rutile TiO2 [P4_2/mnm, no. 136] by MACE-MPA-0 (machine-learned potential) -> unit cell volume (6 atoms) 64.08 Å³, volume per atom 10.68 Å³
paraelectric SbSI by optB86b-vdW -> unit cell volume (12 atoms) 356.9 Å³
Al2InGaP4 [P-42m, no. 111] by CHGNet 0.3.0 (machine-learned potential) -> unit cell volume 175.0 Å³, number of atoms in the cell 8
perovskite MnTiO3 by DFT (PBEsol) (remark: not the ground state) -> unit cell volume 201.9 Å³, number of atoms in the cell 20
La4Zn4InSn3 [Pm, no. 6] by PET-OMat-S (machine-learned potential) -> unit cell volume (Z = 1) 309.6 Å³
AgCuAu2Sn2 [Cmcm, no. 63] by PET-OMat-S (machine-learned potential) -> unit cell volume 477.6 Å³, number of formula units Z 4
IrTi4Al5 [P4/mmm] by HISS -> unit cell volume (10 atoms) 155.5 Å³, volume per atom 15.55 Å³
MoSeCl3 [C2/c, no. 15] by r2SCAN+U+rVV10 -> unit cell volume 989.2 Å³, number of formula units Z 8
Y3Sc3RhPbSi [P-6, no. 174] by vdW-DF3-opt2 -> unit cell volume 210.7 Å³, number of formula units Z 1, volume per atom 23.41 Å³
ZrMoN2 [Pnma] by PET-MAD-S 1.6 (machine-learned potential) -> unit cell volume (Z = 4) 176.4 Å³
AgGa2Al5 [Fmmm, no. 69] by PET-MAD-S 1.6 (machine-learned potential) -> unit cell volume (32 atoms) 516.1 Å³, volume per atom 16.13 Å³
Mg4CdZnSe6 [P2/m, no. 10] by DFT (PBEsol) -> unit cell volume 243.8 Å³, number of atoms in the cell 12
ordered AgTe0.5Se0.5 [P1, no. 1] by r2SCAN+rVV10 -> unit cell volume 207.9 Å³, number of atoms in the cell 8, volume per atom 25.99 Å³
Sr2Co2O5 [Ima2, no. 46] by r2SCAN meta-GGA -> unit cell volume (36 atoms) 467.6 Å³, volume per atom 12.99 Å³
InGa3PSb3 [P3m1, no. 156] by DFT (PBEsol) -> unit cell volume 222.3 Å³, number of atoms in the cell 8, volume per atom 27.78 Å³
Pd10ZnHg [C2/m] by HISS -> unit cell volume 365.1 Å³, number of formula units Z 2
PrB6 [Pm-3m] by HSEsol -> unit cell volume (Z = 1) 69.65 Å³
In5NP4 [R3m] by DFT (PBEsol) -> unit cell volume (hexagonal axes) 699.4 Å³, number of atoms in the cell 30
LaPdAs [I4_1md, no. 109] by HSE06 hybrid DFT -> unit cell volume 271.4 Å³, number of atoms in the cell 12, volume per atom 22.62 Å³
NiMn2O4 [Imma, no. 74] by r2SCAN+rVV10 -> unit cell volume (28 atoms) 288.7 Å³
CdSnAsSb [Cc, no. 9] by DFT (PBEsol) -> unit cell volume 495.0 Å³, number of atoms in the cell 16
Ge6Si6PS26 [P1, no. 1] by r2SCANh -> unit cell volume 1810 Å³, number of atoms in the cell 78
ordered In0.25Ga0.75Se [Cm, no. 8] by HSE06+D3 -> unit cell volume (32 atoms) 840.1 Å³, volume per atom 26.25 Å³
Ga2Mo3O12 [R-3, no. 148] by r2SCAN meta-GGA -> unit cell volume (hexagonal axes) 1665 Å³, number of atoms in the cell 102
TiCo7 [P-6m2, no. 187] by r2SCAN meta-GGA -> unit cell volume (Z = 1) 89.04 Å³, volume per atom 11.13 Å³
SnZrSe4 [I-4] by r2SCAN meta-GGA -> unit cell volume 395.7 Å³, number of formula units Z 2
Cd5Zn2Se2Te5 [R3m] by Stillinger-Weber (force field) -> unit cell volume (hexagonal axes) 1278 Å³, number of formula units Z 3
LaMg2AuSn [I4mm, no. 107] by r2SCAN meta-GGA -> unit cell volume 248.3 Å³, number of formula units Z 2
Eu3ZnNb2O9 [P-3m1] by r2SCAN meta-GGA -> unit cell volume (Z = 1) 192.6 Å³, volume per atom 12.84 Å³
NbMo2PtTe8 [P2/m, no. 10] by rev-vdW-DF2 -> unit cell volume (Z = 1) 315.7 Å³
Zr2FeP2 [C2/m] by r2SCAN meta-GGA -> unit cell volume 323.4 Å³, number of formula units Z 4
VTiSi4 [F222, no. 22] by r2SCAN meta-GGA -> unit cell volume (24 atoms) 316.7 Å³